DFT results

La2PtP (R-3m, #166)
functional: r2SCAN+rVV10
real part of the dielectric function at 633 nm: 12
Im(ε) at 633 nm: 7.7

Pd2Cu9Au (P4/mmm)
functional: r²SCAN
real part of the dielectric function at 633 nm: -13
Im(ε) at 633 nm: 14